Calculations on Hg2(H4TeO6)(H6TeO6)·2H2O in P-1 with r2SCAN+rVV10 yield an E$_{hull}$ of 19 meV/atom, a cohesive energy E$_c$ of 3.46 eV per atom, a crystal density of 4.53 g/cm3 and a formation energy per atom including spin-orbit coupling of -0.985 eV per atom.

With r2SCAN, we obtain for cesium potassium copper oxide (Cs$_2$K$_4$Cu$_2$O$_5$) in C2/m an E$_{hull}$ of 22 meV/atom, a cohesive energy E$_c$ of 3.24 eV per atom and a crystal density of 3.91 g/cm3.

With r2SCAN, we obtain for Bi$_4$O$_5$Br$_2$ in P2$_1$ an E$_{hull}$ of 0.0 meV/atom, a cohesive energy E$_c$ of 3.66 eV per atom, a crystal density of 7.93 g/cm3 and a formation energy per atom including spin-orbit coupling of -1.134 eV per atom.

With r2SCAN, we obtain for bismuth cadmium protactinium oxide (BiCd$_2$PaO$_6$) in R3 an E$_{hull}$ of 71 meV/atom, a cohesive energy E$_c$ of 4.92 eV per atom, a crystal density of 8.41 g/cm3 and a formation energy per atom including spin-orbit coupling of -2.096 eV per atom.

Calculations on K$_2$ZrGe$_2$O$_6$ in C2/m with r2SCAN yield an E$_{hull}$ of 15 meV/atom, a cohesive energy E$_c$ of 5.27 eV per atom and a crystal density of 4.09 g/cm3.

Calculations on plutonium titanium oxide (Pu$_2$Ti$_2$O$_7$) in C2/m with r2SCAN yield an E$_{hull}$ of 94 meV/atom, a cohesive energy E$_c$ of 6.64 eV per atom, a crystal density of 6.64 g/cm3 and a formation energy per atom including spin-orbit coupling of -3.377 eV per atom.

With r2SCAN+rVV10, we obtain for sodium aluminum bromide (Na$_3$AlBr$_6$) in Cmc2$_1$ an E$_{hull}$ of 74 meV/atom, a cohesive energy E$_c$ of 3.13 eV per atom and a crystal density of 3.17 g/cm3.

Calculations on C$_{16}$H$_{26}$N$_2$O$_7$ in P1 with r2SCAN+rVV10 yield an E$_{hull}$ of 128 meV/atom, a cohesive energy E$_c$ of 4.60 eV per atom and a crystal density of 1.43 g/cm3.

With r2SCAN+U, we obtain for V$_4$O$_7$F$_5$ in P1 an E$_{hull}$ of 17 meV/atom and a crystal density of 3.52 g/cm3.

Calculations on rubidium thallium gold oxide (RbTl$_2$AuO$_2$) in Pnnm with r2SCAN+rVV10 yield an E$_{hull}$ of 89 meV/atom, a cohesive energy E$_c$ of 3.27 eV per atom, a crystal density of 8.44 g/cm3 and a formation energy per atom including spin-orbit coupling of -0.722 eV per atom.

With r2SCAN, we obtain for Cu$_6$OF$_{11}$ in P1 an E$_{hull}$ of 39 meV/atom, a cohesive energy E$_c$ of 3.68 eV per atom and a crystal density of 5.02 g/cm3.

Calculations on C$_{16}$H$_{13}$BF$_2$O$_3$ in P$\bar{1}$ with r2SCAN+rVV10 yield an E$_{hull}$ of 177 meV/atom, a cohesive energy E$_c$ of 5.30 eV per atom and a crystal density of 1.56 g/cm3.

Calculations on aluminum monotelluride (AlTe) in R$\bar{3}$m with r2SCAN+rVV10 yield an E$_{hull}$ of 4 meV/atom, a cohesive energy E$_c$ of 3.56 eV per atom, a crystal density of 4.09 g/cm3 and a formation energy per atom including spin-orbit coupling of -0.429 eV per atom.

With r2SCAN+rVV10, we obtain for C$_{12}$H$_{11}$BrO$_4$S in P$\bar{1}$ an E$_{hull}$ of 268 meV/atom, a cohesive energy E$_c$ of 4.86 eV per atom and a crystal density of 1.82 g/cm3.

With r2SCAN, we obtain for CuGaTeS in I2$_1$2$_1$2$_1$ an E$_{hull}$ of 66 meV/atom, a cohesive energy E$_c$ of 3.45 eV per atom, a crystal density of 5.35 g/cm3 and a formation energy per atom including spin-orbit coupling of -0.458 eV per atom.

Calculations on ZnTiW(PO$_4$)$_3$ in R3c with r2SCAN+U yield an E$_{hull}$ of 57 meV/atom and a crystal density of 4.28 g/cm3.